Simulation summary

Within r²SCAN with HSE06 band edges, a Li substitutional on Be (LiBe) in BeGeN2 (I-42d) (in equilibrium with the competing phases the host would decompose into) (remark: further charges may be stable) is found to have a ΔE_f(q = 0) with the Fermi energy at the VBM of 2.70 eV and a ΔE_f(q = -1) with the Fermi energy at the VBM of 3.51 eV.
La2InSe (Cmcm) was studied in r²SCAN+rVV10, where its width of the hyperbolic frequency range equals 0.00 eV and its average interband contribution to Im(ε) in the 800–2500 nm range equals 25.
Within HSE, N on Te's site in Cu2CdGeTe2Se2 (Fmm2) is found to have a (0/-) defect level above the top of the valence band of 0.03 eV and a (0/-) defect level below the bottom of the conduction band of 0.58 eV.
Within AM05, Ca3SrNb2O9 (P-3m1) (remark: doubtful) is found to have a hole effective mass (harmonic mean over directions) of 1.901 m_e.